DFT results

orthorhombic GaHgZr (Cmmm) by r²SCAN => unit-cell volume (12 atoms) 238.0 Å³, volume per atom 19.83 Å³
orthorhombic La3BN4 (Cmc21) by r2SCANh => unit-cell volume 493.8 Å³, number of formula units Z 4
FeRu3 (I4/mmm) by r²SCAN => unit-cell volume (8 atoms) 105.8 Å³
face-centered cubic Ag by GFN1-xTB (tight binding) => unit-cell volume 75.71 Å³, number of atoms in the cell 4, volume per atom 18.93 Å³